Bi1 C2 O3 (C2/m, no. 12) by r2SCAN+D3(BJ) (remark: doubtful: two programs disagree under rVV10) -> lowest optical-branch frequency at the BZ center (negative for an imaginary mode) 55.96 cm^-1